Simulation summary

Rb2NiCo2S4 (space group Fmmm)
functional: r2SCAN + SOC
magnetocrystalline anisotropy K: 0.075 MJ/m³
anisotropy energy E_ani: 0.047 meV per magnetic atom

Rh₄Mn₃Ti (space group P4/mmm)
functional: DFT (r2SCAN)
ωp: 3.05 eV
Fermi-surface rms average of vF: 3.19 ×10⁵ m/s
electrical resistivity times electron MFP: 19.5 ×10⁻¹⁶ Ω m²
minimum plasma energy ħω_p: 1.94 eV
ħω_p (max): 3.47 eV
ρ × λ (best axis): 14.7 ×10⁻¹⁶ Ω m²

RhNiSi₂ (space group P4mm)
functional: DFT (r2SCAN)
C_abs/V of a small sphere in water (400–700 nm): 12 μm²/μm³
C_abs/V of a small sphere in water (700–1350 nm): 5.2 μm²/μm³

CoCaC (space group P2₁/c)
functional: r2SCAN, harmonic
highest phonon frequency calculated with r2SCAN: 842 cm-1
r2SCAN minimum phonon frequency ω_min over cell-doubling modes (< 0 if imaginary): 70 cm-1
edge wavenumber ratio ν_high/ν_low for the first gap in the r2SCAN lattice vibration spectrum (1 in the absence of a gap): 1.04
volumetric lattice heat capacity CV/V at 298 K from r2SCAN harmonic phonons: 2.324 MJ/(m³·K)